{"formula": "MnFe2Ni", "sg": "P4/mmm", "xc": "r2SCAN+rVV10", "magnetization M [Bohr magnetons per atom]": 2.47}
{"formula": "CeBC", "sg": "P2₁2₁2₁, no. 19", "xc": "r2SCAN meta-GGA", "magnetization M [Bohr magnetons per atom]": 0.00}